{"compound": "rhodium diantimonide (RhSb2)", "space_group": "P2_1/c, #14", "system": "substitutional Se impurity at the Sb site, 4e site at (0.16, 0.14, 0.83), most favorable growth conditions for the defect", "method": "r2SCAN with HSE06 band edges", "formation energy with Fermi level at valence band top (charge +1) [eV]": 0.30, "formation energy with Fermi level at valence band top (charge 0) [eV]": 0.41}
{"compound": "Ga7BN8", "space_group": "Cm, #8", "system": "B antisite on the N site, 4b site (0.08, 0.28, 0.53), under growth conditions most favorable to the defect", "method": "r2SCAN with HSE06 band edges", "remark": "further charges may be stable", "formation energy with Fermi level at valence band top (charge +2) [eV]": 1.06, "formation energy with Fermi level at valence band top (charge +1) [eV]": 3.00, "formation energy with Fermi level at valence band top (charge 0) [eV]": 4.59, "formation energy with Fermi level at valence band top (charge -1) [eV]": 6.29, "formation energy with Fermi level at valence band top (charge -2) [eV]": 9.14}
{"compound": "Tm3B5O12", "space_group": "Pmna", "system": "interstitial H, in the growth that favours it most", "method": "r2SCAN with HSE06 band edges", "formation energy with Fermi level at valence band top (charge +1) [eV]": -2.42, "formation energy with Fermi level at valence band top (charge -1) [eV]": 7.65}
{"compound": "orthorhombic yttrium cobaltite", "system": "Co antisite on the Y site, atomic chemical potentials pinned by the products of host decomposition", "method": "r2SCAN with HSE06 band edges", "remark": "further charges may be stable", "formation energy with Fermi level at valence band top (charge +2) [eV]": -1.19, "formation energy with Fermi level at valence band top (charge 0) [eV]": 1.38, "formation energy with Fermi level at valence band top (charge -1) [eV]": 3.49, "formation energy with Fermi level at valence band top (charge -2) [eV]": 6.98}